Computed values

La2Ni3P4 in P-4m2 | r²SCAN | volume of the unit cell: 149.9 Å³ | number of atoms in the cell: 9
PdIn2 in Fm-3m | HSE06 | unit cell volume (Z = 4): 262.4 Å³ | volume per atom: 21.87 Å³
Ag3SeCl in R3 | r2SCAN+rVV10 | unit-cell volume (hexagonal axes): 331.4 Å³ | number of atoms in the cell: 15
Ga2Zr6SO in Fm-3m | GGA-PBEsol | volume of the unit cell (40 atoms): 754.7 Å³
NiCuAl in I4mm | GGA-PBEsol | conventional cell volume (6 atoms): 70.16 Å³
Nb2WZn in P4/mmm | N12 | unit cell volume: 65.18 Å³ | number of formula units Z: 1
BeV4O9 in P4/n | r2SCANh | cell volume: 311.1 Å³ | number of atoms in the cell: 28
AlTaPt2 in Pmm2 | GGA-PBEsol | unit cell volume: 61.60 Å³ | number of atoms in the cell: 4
Cs2Be2O3 in Fmm2 | r2SCAN+rVV10 | volume of the conventional unit cell (Z = 4): 559.4 Å³ | volume per atom: 19.98 Å³
HoRh2 in Fd-3m | r2SCAN+rVV10 | conventional cell volume (24 atoms): 410.4 Å³
TaVIr6Al4 in I4/mmm | r2SCAN+D3(BJ)-ATM | volume of the unit cell (24 atoms): 330.8 Å³
Fe7Pd3 in P4/mmm | r²SCAN | unit cell volume (20 atoms): 263.2 Å³
NbSiAs in P4/nmm | AM05 | conventional cell volume (6 atoms): 95.59 Å³
Ni (nickel) | GGA-PBE | unit-cell volume (4 atoms): 43.53 Å³
ScGe2SbTe5 in P3m1 | rev-vdW-DF2 | unit-cell volume (Z = 1): 262.5 Å³
VWO4 in Pc | SevenNet-l3i5 (machine-learned potential) | unit cell volume (Z = 2): 129.7 Å³
Sc2CSe in P63/mmc | r²SCAN | cell volume V (Z = 4): 261.6 Å³
MoNb2CN2 in I4/mmm | GGA-PBEsol | unit cell volume (12 atoms): 125.4 Å³
WS3 (tungsten trisulfide) in Pm-3m | GFN1-xTB (tight binding) | cell volume: 101.8 Å³ | number of atoms in the cell: 4 | volume per atom: 25.44 Å³
ZrCl4 (zirconium tetrachloride) in P2/c | PBE+D3(BJ) | unit-cell volume: 275.5 Å³ | number of atoms in the cell: 10
HfZrSe3S in P3m1 | HSE06 | unit cell volume: 165.8 Å³ | number of atoms in the cell: 6 | volume per atom: 27.64 Å³
Cr9FeB6 in I4/m | r²SCAN | unit cell volume (Z = 2): 291.5 Å³
Ra2AlAmO5 in P21 | r²SCAN | unit cell volume: 312.1 Å³ | number of formula units Z: 2
K3Mo2O8 in C2/m | r2SCAN+U | unit cell volume: 448.5 Å³ | number of formula units Z: 2 | volume per atom: 17.25 Å³
Ga2GeO5 in Pnma | r²SCAN | unit cell volume: 380.8 Å³ | number of formula units Z: 4 | volume per atom: 11.90 Å³
B6As (boron subarsenide) in R-3m | r²SCAN | cell volume (hexagonal axes): 387.2 Å³ | number of atoms in the cell: 42
MgZnSn2O6 in R3 | GGA-PBEsol | unit cell volume (hexagonal axes, 30 atoms): 342.1 Å³
Pd2PtTe6 in C2/m | r2SCAN+rVV10 | unit cell volume (Z = 2): 480.1 Å³ | volume per atom: 26.67 Å³
CsRbNiBi2 in Cmcm | GGA-PBEsol | unit cell volume: 719.4 Å³ | number of atoms in the cell: 20
LaAgInGa2 in Imm2 | r²SCAN | unit-cell volume: 222.3 Å³ | number of atoms in the cell: 10
CdHg2ZnS4 in Cm | PET-MAD-S 1.6 (machine-learned potential) | conventional cell volume: 386.2 Å³ | number of formula units Z: 2 | volume per atom: 24.14 Å³
BaAl2O4 (barium aluminate) in Ama2 | rigid-ion Morse (force field) | unit cell volume: 406.1 Å³ | number of atoms in the cell: 28